{"compound": "tetragonal N2 Sr2 Zn1", "space_group": "I4/mmm, no. 139", "system": "substitutional Mn on the Zn site", "method": "r²SCAN with HSE06 band edges", "transition level above valence band (+1/0) [eV]": 0.64, "transition level below conduction band (+1/0) [eV]": 1.03, "transition level above valence band (0/-1) [eV]": 1.38, "transition level below conduction band (0/-1) [eV]": 0.29}
{"compound": "monoclinic Bi1 Se2", "space_group": "C2/m, no. 12", "system": "substitutional Sb on the Se site, site 4i at 0.42 0 0.04", "method": "r²SCAN+rVV10 with HSE06 band edges", "remark": "further charges may be stable", "transition level above valence band (+1/-1) [eV]": 0.60, "transition level below conduction band (+1/-1) [eV]": 0.19}
{"compound": "orthorhombic ordered In₀.₂Al₀.₈Sb", "space_group": "Imm2, no. 44", "system": "substitutional C on the Sb site, site 4d at 0 0.3 0.25", "method": "r²SCAN+rVV10 with HSE06 band edges", "transition level above valence band (0/-1) [eV]": 0.03, "transition level below conduction band (0/-1) [eV]": 1.57}
{"compound": "diamond (C)", "system": "substitutional Al dopant", "method": "r²SCAN", "transition level above valence band (+1/0) [eV]": -0.12, "transition level above valence band (0/-1) [eV]": 0.57}
{"compound": "cubic ordered Mg₀.₇₅Zn₀.₂₅O", "space_group": "Pm3̄m, no. 221", "system": "Mg vacancy", "method": "r²SCAN with HSE06 band edges", "remark": "further charges may be stable", "transition level above valence band (-1/-2) [eV]": 0.58, "transition level below conduction band (-1/-2) [eV]": 3.62}
{"compound": "tetragonal Ag2 Cd1 O4", "space_group": "I4₁/a, no. 88", "system": "substitutional Co on the Cd site", "method": "HSE06", "transition level above valence band (+1/0) [eV]": 0.99, "transition level below conduction band (+1/0) [eV]": 1.16}
{"compound": "tetragonal Cs1 Na1 Te1", "space_group": "P4/nmm, no. 129", "system": "substitutional I on the Te site", "method": "HSE06", "transition level above valence band (+1/0) [eV]": 2.84, "transition level below conduction band (+1/0) [eV]": 0.06}
{"compound": "hexagonal GeO₂", "system": "O vacancy", "method": "DD-RSH-CAM", "remark": "further charges may be stable", "transition level above valence band (+2/0) [eV]": 4.31, "transition level below conduction band (+2/0) [eV]": 4.25}